Calculated properties

compound  space group  system  method  valence-band density of states mass from G₀W₀ [m_e]
2H-SiC  P63mc  -  G₀W₀@r²SCAN, with spin-orbit coupling where it matters, at 300 K  1.67
Ag₂GeHgS₃Se  Pmn2₁, orthorhombic  start: r²SCAN, carriers: holes  G₀W₀@r²SCAN, with spin-orbit coupling where it matters, at 300 K  1.21